DFT results

We ran r²SCAN on IrZn$_3$ in P6$_3$/mmc and found that its unscreened free-carrier plasma energy ħω_p is 6.04 eV, its lowest principal unscreened plasma frequency is 5.52 eV, its energy of the lowest plasmon mode is 16.90 eV, its plasmonic FOM (−Re ε/Im ε) at 633 nm is 0.49, its solar absorptance α$_s$ (opaque) is 33 % and its VLT (10 nm film) is 30 %.

We ran r²SCAN on Ag$_2$CuGaZn in Imm2 and found that its unscreened free-carrier plasma energy ħω_p is 7.35 eV, its lowest principal unscreened plasma frequency is 6.94 eV, its energy of the lowest plasmon mode is 11.02 eV, its plasmonic FOM (−Re ε/Im ε) at 633 nm is 0.95, its solar absorptance α$_s$ (opaque) is 26 % and its VLT (10 nm film) is 25 %.

We ran r²SCAN+rVV10 on BiGaSe in P3m1 and found that its unscreened free-carrier plasma energy ħω_p is 5.09 eV, its lowest principal unscreened plasma frequency is 0.25 eV, its energy of the lowest plasmon mode is 1.78 eV, its threshold photon energy ħω_ib for interband absorption is 1.63 eV, its extent of the optically clear region above the plasmon energy is 0.00 eV and its solar absorptance α$_s$ (opaque) is 50 %.

When Ti2Nb6Sn in C2/m is calculated with r²SCAN, the unscreened free-carrier plasma energy ħω_p is 2.99 eV, the lowest principal unscreened plasma frequency is 2.74 eV, the energy of the lowest plasmon mode is 19.62 eV, the plasmonic FOM (−Re ε/Im ε) at 633 nm is 0.15, the solar absorptance α$_s$ (opaque) is 36 % and the VLT (10 nm film) is 19 %.

We ran r²SCAN on AuGa$_3$Mg$_4$ in P4/mmm and found that its unscreened free-carrier plasma energy ħω_p is 8.81 eV, its energy of the lowest plasmon mode is 13.20 eV, its plasmonic FOM (−Re ε/Im ε) at 633 nm is 4.7, its solar absorptance α$_s$ (opaque) is 12 %, its VLT (10 nm film) is 35 % and its bandwidth of hyperbolic dispersion is 0.00 eV.

When Al$_2$FeRh in P4/mmm is calculated with r²SCAN, the unscreened free-carrier plasma energy ħω_p is 3.31 eV, the energy of the lowest plasmon mode is 20.40 eV, the plasmonic FOM (−Re ε/Im ε) at 633 nm is 0.50, the solar absorptance α$_s$ (opaque) is 41 %, the VLT (10 nm film) is 34 % and the bandwidth of hyperbolic dispersion is 0.00 eV.

We ran r²SCAN on Hf$_2$InRh$_3$ in P$\bar{3}$m1 and found that its unscreened free-carrier plasma energy ħω_p is 3.48 eV, its lowest principal unscreened plasma frequency is 3.42 eV, its energy of the lowest plasmon mode is 14.30 eV, its solar absorptance α$_s$ (opaque) is 50 %, its VLT (10 nm film) is 38 % and its bandwidth of hyperbolic dispersion is 0.00 eV.

We ran r²SCAN on Ca$_4$IrMg in C2/c and found that its unscreened free-carrier plasma energy ħω_p is 3.04 eV, its lowest principal unscreened plasma frequency is 2.91 eV, its energy of the lowest plasmon mode is 9.16 eV, its plasmonic FOM (−Re ε/Im ε) at 633 nm is 0.99, its solar absorptance α$_s$ (opaque) is 35 % and its VLT (10 nm film) is 51 %.

We ran r²SCAN on W2Mn2Fe2GaAl in P-4m2 and found that its unscreened free-carrier plasma energy ħω_p is 3.03 eV, its lowest principal unscreened plasma frequency is 1.61 eV, its energy of the lowest plasmon mode is 21.21 eV, its solar absorptance α$_s$ (opaque) is 42 %, its VLT (10 nm film) is 20 % and its bandwidth of hyperbolic dispersion is 0.00 eV.

When Ga$_{11}$Y$_3$ in Immm is calculated with r²SCAN, the unscreened free-carrier plasma energy ħω_p is 4.65 eV, the lowest principal unscreened plasma frequency is 4.45 eV, the energy of the lowest plasmon mode is 14.12 eV, the plasmonic FOM (−Re ε/Im ε) at 633 nm is 0.37, the solar absorptance α$_s$ (opaque) is 29 % and the VLT (10 nm film) is 14 %.

When Fe2NiAl4 in I4/mmm is calculated with r²SCAN, the unscreened free-carrier plasma energy ħω_p is 1.90 eV, the lowest principal unscreened plasma frequency is 1.79 eV, the energy of the lowest plasmon mode is 17.87 eV, the plasmonic FOM (−Re ε/Im ε) at 633 nm is 0.33, the solar absorptance α$_s$ (opaque) is 40 % and the VLT (10 nm film) is 26 %.

When AgAl$_4$Ba$_2$Ga$_3$ in P$\bar{4}$m2 is calculated with r²SCAN, the unscreened free-carrier plasma energy ħω_p is 3.67 eV, the lowest principal unscreened plasma frequency is 2.32 eV, the energy of the lowest plasmon mode is 11.84 eV, the solar absorptance α$_s$ (opaque) is 41 %, the VLT (10 nm film) is 17 % and the bandwidth of hyperbolic dispersion is 0.00 eV.